Calculated properties

With r2SCAN shifted to the HSE06 gap, we obtain for LiLaPdSn (space group F-43m) a coefficient of direct absorption for 589 nm light of 56 per μm and a limiting efficiency of a 0.5-micrometre-thick solar cell based on the direct absorption spectrum of 6.1 %.

Calculations on C9H7N5 (space group P-1) with r2SCAN+rVV10 yield a hull distance of 303 meV atom⁻¹, a cohesive energy (E$_{coh}$) of 5.10 eV atom⁻¹ and a density of 1.49 g/cm³.

Calculations on MnO$_{6}$Sr$_{2}$Ti (space group #225) with r2SCAN+rVV10 yield a net magnetization of 0.00 μ_B/atom.

Calculations on InSnO2F (space group P4mm) with r2SCAN+rVV10 and r2SCAN yield a piezoelectric stress coefficient e$_{33}$ maximized over crystal orientation of 0.67 C/m², a largest longitudinal piezoelectric modulus d of 20.8 pC/N, a maximum piezoelectric strain constant in shear of 50.7 pC/N, a magnitude of d$_{h}$ of 4.6 pC/N, a longitudinal piezoelectric g constant maximised over direction of 233 mV m/N and a (k_t²)_max of 6.0 %.

Calculations on AsInLa (space group #129) with r2SCAN+rVV10 yield a number of 5d electrons per lanthanum atom in filled states of 2.0, a number of 4f electrons per lanthanum atom in filled states of 0.2, an occupied La 4f band centre relative to E$_{F}$ of -1.96 eV, a number of 5s electrons per indium atom in filled states of 1.2, an occupied In 5s band centre relative to E$_{F}$ of -5.38 eV and a number of 5p electrons per indium atom in filled states of 1.8.

Calculations on In$_{7}$Sr$_{11}$ (space group #225) with r2SCAN yield a one-dimensional rms displacement of Sr atoms at 298 K of 0.145 Å and a one-dimensional rms displacement of In atoms at 298 K of 0.134 Å.

With r2SCAN, we obtain for Ca$_{3}$O$_{12}$Si$_{3}$Y$_{2}$ (space group #230) a ΔE$_{f}$ of -3.44 eV atom⁻¹.

Calculations on RhPt3Zn (space group Cmcm) with r2SCAN yield a bulk modulus B$_{0}$ of 241 GPa.

With r2SCAN, we obtain for LaPt (space group P63/mmc) a density of 10.42 g/cm³, a cohesive energy (E$_{coh}$) of 6.02 eV atom⁻¹ and a density of states at the Fermi level of 0.574 per eV per atom.

Calculations on C6H2ClLi2N9 (space group P1) with HSE06 yield a calculated bandgap of 3.83 eV.

Calculations on a N-on-O substitution (N$_\text{O}$) in delafossite AgO$_{2}$Rh (space group #166) (Δμ at the growth limit of lowest defect ΔH$_{f}$) with r2SCAN with HSE06 band edges (remark: further charges may be stable) yield a defect formation energy of the -1 charge state for E$_{F}$ at the valence band edge of 3.53 eV.

With r2SCAN, we obtain for sodium strontium orthoborate (space group #14) a r.m.s. amplitude of vibration of sodium parallel to the a axis at 298 K of 0.096 Å, an rms displacement of Na along the b axis at 298 K of 0.097 Å, a root mean square atomic displacement (Na, ∥ c, 298 K) of 0.100 Å, a r.m.s. amplitude of vibration of strontium parallel to the a axis at 298 K of 0.083 Å, an rms displacement of Sr along the b axis at 298 K of 0.092 Å and a root mean square atomic displacement (Sr, ∥ c, 298 K) of 0.086 Å.

With r2SCAN, we obtain for La6Mg2CoRu (space group Fm-3m) a number of 5d electrons per lanthanum atom in filled states of 2.3, an occupied La 5d band centre relative to E$_{F}$ of -1.59 eV, a number of 4f electrons per lanthanum atom in filled states of 0.2, an occupied La 4f band centre relative to E$_{F}$ of -1.55 eV, a number of 3d electrons per cobalt atom in filled states of 7.9 and an occupied Co 3d band centre relative to E$_{F}$ of -2.17 eV.

Calculations on Sr5V3O12Br (space group P63/m) with r2SCAN yield a number of 3d electrons per vanadium atom in filled states of 3.0, a barycentre of the filled part of the V 3d band referenced to the valence band edge E$_{v}$ of -2.74 eV, a number of 2p electrons per oxygen atom in filled states of 5.0, a barycentre of the filled part of the O 2p band referenced to the valence band edge E$_{v}$ of -1.64 eV, a number of 4p electrons per bromine atom in filled states of 5.7 and a barycentre of the filled part of the Br 4p band referenced to the valence band edge E$_{v}$ of -1.18 eV.

With PET-OMat-S (machine-learned potential), we obtain for a neutral Al vacancy in InGaAl2N4 (space group I-42m) (32-atom cell, from the pure elements) a defect formation energy of 8.54 eV.

With r2SCAN+rVV10, we obtain for Rb2CoPt2S4 (space group C2/m) an average electron effective mass of 3.30 mₑ.

With PBEsol, we obtain for Hf3Si4C2Ge5 (space group R3m) a ΔE$_{f}$ of 0.18 eV atom⁻¹.

With r2SCAN, we obtain for IrGe (space group P63/mmc) a C11 of 259 GPa, a C12 of 177 GPa, a C13 of 143 GPa, a C33 of 442 GPa and a C44 of 119 GPa.

With r2SCAN, we obtain for B$_{2}$BaC$_{2}$ (space group #140) a C11 of 312 GPa, a C12 of 174 GPa, a C13 of 24.5 GPa, a C33 of 178 GPa, a C44 of 54.6 GPa and a C66 of 181 GPa.

Calculations on Sn substituting for P in RbAlPH (space group P63mc) (1 in 18) with PBEsol yield a calculated energy separation between the highest filled and lowest empty states of 0.413 eV.

Calculations on Mg5Au2Ge (space group Pbam) with r2SCAN yield an unscreened intraband plasma energy of 4.98 eV, a smallest principal Drude plasma energy ħω_p of 4.34 eV, a lowest plasmon frequency of 11.25 eV, a −ε$_{1}$/ε$_{2}$ at 633 nm of 0.64, a solar absorptance of an opaque sample of 29 % and a visible light transmission (VLT) through a 10 nm film of 21 %.

With vdW-DF3-opt2, we obtain for ordered Ba$_{2}$Zr$_{0.75}$Ti$_{0.25}$SeS$_{3}$ (space group #65) a density of 4.59 g/cm³ and an energy relative to the most stable decomposition products of 11 meV atom⁻¹.

Calculations on K2ZnSi2O6 (space group C2221) with r2SCAN yield a C11 of 58.9 GPa, a C12 of 35.9 GPa, a C13 of 38.9 GPa, a C22 of 111 GPa, a C23 of 39.2 GPa and a C33 of 151 GPa.

With HSE06, we obtain for Er$_{2}$Se$_{6}$Tl$_{3}$Y (space group #12) (remark: 4f levels left out) a calculated bandgap of 1.67 eV.

With r2SCAN, we obtain for Bi$_{7}$Cu$_{4}$Ni$_{2}$Sn (space group #6) a ΔE$_{f}$ of 0.14 eV atom⁻¹.

With r2SCAN with HSE06 band edges, we obtain for N on O's site in Sr2Hf3O8 (space group C2/m) (site 4i at 0.1 0 0.41, in the growth that favours it most) (remark: further charges may be stable) a defect formation energy of the 0 charge state for E$_{F}$ at the valence band edge of 2.19 eV and a defect formation energy of the -1 charge state for E$_{F}$ at the valence band edge of 4.30 eV.

With r2SCAN, we obtain for Al$_{5}$Co$_{4}$Ti (space group #123) a Drude plasma frequency of 2.94 eV, a square root of the mean-square Fermi velocity of 3.05 ×10⁵ m/s, a ρ$_{0λ}$ product of 19.3 ×10⁻¹⁶ Ω m², a plasma frequency along the direction where it is lowest of 2.87 eV, a Drude plasma energy (maximum over directions) of 2.98 eV and a resistivity–mean free path product along the best axis of 18.9 ×10⁻¹⁶ Ω m².

With r2SCAN, we obtain for AlInScZr (space group #99) an aluminum electric field gradient (V$_{zz}$) of -2.88 ×10²¹ V/m², a (V$_{xx}$ − V$_{yy}$)/V$_{zz}$ at the Al site of 0.00, an unsigned quadrupole coupling constant (QCC) of Al of 10.2 MHz and a highest NQR transition frequency for Al of 3.06 MHz.

Calculations on CoFeTiZn (space group #47) with r2SCAN yield an ε$_{1}$ at 633 nm of 6.4 and an imaginary permittivity ε″ at 633 nm of 26.

Measurements on LaF3 (P-3c1) find a bulk modulus of 100 GPa. With r2SCAN, we obtain for LaF3 (space group P-3c1) a band gap pressure coefficient of 42.5 meV/GPa, a calculated V(dE_g/dV) of -4.79 eV, a calculated volume deformation potential of the minimum direct band gap of -4.79 eV and a bulk modulus B of 113 GPa.

With r2SCAN, we obtain for a (211)-oriented surface of bcc niobium (outermost layer Nb, subsurface Nb) an outward shift δz of outer Nb atoms with respect to mid-slab of -0.21 Å.

Calculations on YGa3Si (space group C2/m) with r2SCAN yield a volume per atom of 19.4 Å3/atom.